Simulation summary

crystal & space group & functional & remark & bulk over shear modulus & longitudinal sound speed [km/s] & transverse sound speed [km/s] & mean sound speed [km/s] & Debye temperature [K] & minimum lattice thermal conductivity [W/(m K)] \\
\hline
P2 Se3 Te1 Y6 & C2/m & r²SCAN & metallic, and in good metals electrons carry most of the heat & 1.60 & 5.14 & 3.00 & 3.32 & 340 & 0.73 \\
Ti2MnPdPt2Al2 & P-4m2 & r²SCAN & metallic, and in good metals electrons carry most of the heat & 3.49 & 4.71 & 2.15 & 2.42 & 294 & 0.83 \\
Ba8 Ge2 P1 & C2/m & r²SCAN & metallic, and in good metals electrons carry most of the heat & 1.53 & 2.58 & 1.52 & 1.69 & 144 & 0.26 \\
MgNi2O4 & I41/a & r2SCAN+U & - & 2.72 & 7.33 & 3.64 & 4.09 & 566 & 1.8 \\
Ir3 Rh1 Y2 & R-3m & r²SCAN & metallic, and in good metals electrons carry most of the heat & 2.36 & 4.86 & 2.53 & 2.83 & 323 & 0.81 \\
CaMg4Zn2 & P42/mnm & r²SCAN & metallic, and in good metals electrons carry most of the heat & 2.05 & 4.94 & 2.68 & 2.99 & 317 & 0.72 \\
Cl6 In1 Mg1 Tl1 & P-31c & r2SCAN+rVV10 & - & 2.60 & 3.10 & 1.56 & 1.75 & 171 & 0.37 \\
F1 Si6 Sr10 & I-42m & r²SCAN & metallic, and in good metals electrons carry most of the heat & 1.39 & 4.49 & 2.72 & 3.01 & 288 & 0.57 \\
C₁₀H₇BrClNO & P-1 & r2SCAN+rVV10 & - & 1.97 & 3.24 & 1.78 & 1.99 & 264 & 0.75 \\
Pd1 Zn5 & Cmmm & r²SCAN & metallic, and in good metals electrons carry most of the heat & 3.07 & 4.45 & 2.12 & 2.38 & 295 & 0.84 \\
B2 Ca2 Pd6 Pt1 Sr1 & R-3m & r²SCAN & metallic, and in good metals electrons carry most of the heat & 2.36 & 4.64 & 2.42 & 2.70 & 314 & 0.80 \\
Pb2Ti3O8 & C2/m & r2SCAN+rVV10 & - & 2.33 & 4.82 & 2.52 & 2.82 & 351 & 0.96 \\
Cu1 Ge1 Nb1 & P4/nmm & r²SCAN & metallic, and in good metals electrons carry most of the heat & 2.15 & 5.80 & 3.11 & 3.47 & 421 & 1.1 \\
Mg2Ir3Al9 & Cmcm & r²SCAN & metallic, and in good metals electrons carry most of the heat & 4.71 & 5.03 & 2.05 & 2.32 & 274 & 0.80 \\
Cu4 Ga3 La2 Sn1 & P-4m2 & r²SCAN & metallic, and in good metals electrons carry most of the heat & 2.10 & 4.46 & 2.40 & 2.68 & 299 & 0.72 \\
As1 Fe2 Te3 & Pm & r²SCAN & metallic, and in good metals electrons carry most of the heat & 1.17 & 4.73 & 2.99 & 3.29 & 359 & 0.80 \\
S3 Se1 Sn2 & R-3m & r2SCAN+rVV10 & - & 1.60 & 3.62 & 2.11 & 2.34 & 241 & 0.52 \\
Ag2 Au3 Mg2 & C2/m & r²SCAN & metallic, and in good metals electrons carry most of the heat & 2.95 & 3.57 & 1.72 & 1.94 & 222 & 0.58 \\
Sn5GeSe6 & C2/m & r2SCAN+rVV10 & metallic, and in good metals electrons carry most of the heat & 1.68 & 4.06 & 2.34 & 2.60 & 261 & 0.55 \\
Ca2 Hf1 P4 Sc1 & P2/m & r²SCAN & metallic, and in good metals electrons carry most of the heat & 1.76 & 5.84 & 3.32 & 3.69 & 397 & 0.91 \\
S3 Se2 Sr6 Te1 & C2/m & r2SCAN+rVV10 & - & 1.52 & 4.62 & 2.73 & 3.03 & 291 & 0.58 \\
As4 Co6 Zr1 & P-6m2 & r²SCAN & metallic, and in good metals electrons carry most of the heat & 2.11 & 5.64 & 3.04 & 3.40 & 430 & 1.2 \\
Cu2 Ni1 O7 Sr2 Y1 & Ima2 & r2SCAN+U & - & 2.08 & 6.15 & 3.33 & 3.71 & 473 & 1.3 \\
Al2 O6 Te1 & P321 & r²SCAN & - & 1.63 & 8.50 & 4.94 & 5.48 & 767 & 2.3 \\